Calculated properties

Formula	Symmetry	System	Theory	Result
ordered Cs$_{0.75}$Rb$_{0.25}$CN	#42	-	MACE-MPA-0 (machine-learned potential)	ΔH$_f$ -0.33 eV atom⁻¹
L12 TaRh$_3$	-	at a temperature of 600 K	DFT-r2SCAN	3rd-order/2nd-order force ratio in percent for thermal displacements with classical statistics 18; percent 4-phonon contribution to τ⁻¹ of heat-carrying phonons 26; coherence contribution to lattice thermal conductivity in percent 2